First-principles data

With r2SCAN+rVV10, we obtain for BiMgPSr2 (#36) a field gradient Vzz (Mg) of 0.92 ×10²¹ V/m², a field gradient's asymmetry (Mg) of 0.12, a quadrupole coupling size (Mg) of 4.45 MHz, a highest NQR line (Mg) of 1.33 MHz, a field gradient Vzz (Bi) of 18.9 ×10²¹ V/m² and a field gradient's asymmetry (Bi) of 0.85. Calculations on ordered Mg1.5Zn0.5Pd (#123) with r2SCAN meta-GGA yield a field gradient Vzz (Pd) of 1.04 ×10²¹ V/m², a field gradient's asymmetry (Pd) of 0.00, a quadrupole coupling size (Pd) of 16.7 MHz, a highest NQR line (Pd) of 5.00 MHz, a field gradient Vzz (Zn) of 0.29 ×10²¹ V/m² and a field gradient's asymmetry (Zn) of 0.00. With r2SCAN meta-GGA, we obtain for Hf2Ir9Sc (#123) a field gradient Vzz (Sc) of 0.15 ×10²¹ V/m², a field gradient's asymmetry (Sc) of 0.00, a quadrupole coupling size (Sc) of 0.817 MHz, a highest NQR line (Sc) of 0.175 MHz and a field gradient's asymmetry (Hf) of 0.00. With r2SCAN meta-GGA, we obtain for CCo2La2Si (#71) a field gradient Vzz (La) of 13.6 ×10²¹ V/m², a field gradient's asymmetry (La) of 0.81, a quadrupole coupling size (La) of 67.7 MHz, a highest NQR line (La) of 13.5 MHz, a field gradient Vzz (Co) of -4.01 ×10²¹ V/m² and a field gradient's asymmetry (Co) of 0.73. Calculations on NdAgP4O12 (P21/c) with r2SCAN meta-GGA yield a field gradient Vzz (Ag) of 4.21 ×10²¹ V/m² and a field gradient's asymmetry (Ag) of 0.38. With r2SCAN meta-GGA, we obtain for MnN4Sr4 (#62) a field gradient Vzz (Mn) of -6.98 ×10²¹ V/m², a field gradient's asymmetry (Mn) of 0.36, a quadrupole coupling size (Mn) of 55.7 MHz and a highest NQR line (Mn) of 16.3 MHz. With r2SCAN meta-GGA, we obtain for LaMg5Pd2 (#71) a field gradient Vzz (La) of 12.2 ×10²¹ V/m², a field gradient's asymmetry (La) of 0.04, a quadrupole coupling size (La) of 60.9 MHz, a highest NQR line (La) of 13.1 MHz, a field gradient Vzz (Pd) of -3.39 ×10²¹ V/m² and a field gradient's asymmetry (Pd) of 0.21. With r2SCAN meta-GGA, we obtain for Ir2LaP (#180) a field gradient Vzz (La) of 13.1 ×10²¹ V/m², a field gradient's asymmetry (La) of 0.89, a quadrupole coupling size (La) of 65.1 MHz, a highest NQR line (La) of 12.8 MHz, a field gradient Vzz (P) of -3.23 ×10²¹ V/m² and a field gradient's asymmetry (P) of 0.25. With r2SCAN meta-GGA, we obtain for HfO5Y2 (#62) a field gradient Vzz (Hf) of -25.1 ×10²¹ V/m², a field gradient's asymmetry (Hf) of 0.53, a quadrupole coupling size (Hf) of 2049 MHz and a highest NQR line (Hf) of 426 MHz. Calculations on CsRbSSe2Sn (#12) with r2SCAN+rVV10 yield a field gradient Vzz (Cs) of 5.43 ×10²¹ V/m², a field gradient's asymmetry (Cs) of 0.24, a quadrupole coupling size (Cs) of 0.450 MHz, a highest NQR line (Cs) of 0.096 MHz, a field gradient Vzz (Rb) of 1.63 ×10²¹ V/m² and a field gradient's asymmetry (Rb) of 0.23. With r2SCAN meta-GGA, we obtain for HfInRh2 (#139) a field gradient Vzz (Rh) of 0.35 ×10²¹ V/m², a field gradient's asymmetry (Rh) of 0.00, a field gradient Vzz (Hf) of -2.70 ×10²¹ V/m², a field gradient's asymmetry (Hf) of 0.00, a quadrupole coupling size (Hf) of 220 MHz and a highest NQR line (Hf) of 47.2 MHz. With r2SCAN+rVV10, we obtain for Rb2Te4TmY (#10) a field gradient Vzz (Y) of 0.30 ×10²¹ V/m² and a field gradient's asymmetry (Y) of 0.80.